DFT results

Crystal & Space group & Case & Functional & Remark & S (300 K, doping 1e+18 cm⁻³) [μV/K] & S (300 K, doping 1e+19 cm⁻³) [μV/K] & S (300 K, doping 1e+20 cm⁻³) [μV/K] & S (300 K, doping 1e+21 cm⁻³) [μV/K] \\
\hline
cesium manganese oxide (CsMnO$_{4}$) & Pnma, orthorhombic & electron carriers & HSE06 + SOC & The electrons are so heavy that they may hop rather than move in bands, which the calculation assumes & -752 & -554 & -359 & -177 \\
Ga2AlAsTe3 & Cm & electrons & HSE06 + SOC & - & -405 & -229 & -99 & -31 \\